Simulation summary

compound, space group, theory, net magnetic moment [μB/formula unit]
RbLuI4, P2/c, HSEsol, 0.00